First-principles data

BaRhIn in No. 62
functional: r2SCAN
wavelength of the reflectance dip: 420 nm
reflectivity at the dip: 52 %

CrMnFeSi in No. 216
functional: r2SCAN
wavelength of the reflectance dip: 510 nm
reflectivity at the dip: 56 %

BaAg<sub>4</sub>Al<sub>6</sub> in No. 187
functional: r2SCAN
wavelength of the reflectance dip: 460 nm
reflectivity at the dip: 62 %

ordered Zr<sub>0.5</sub>Ti<sub>1.5</sub>C in No. 164
functional: r2SCAN
wavelength of the reflectance dip: 550 nm
reflectivity at the dip: 37 %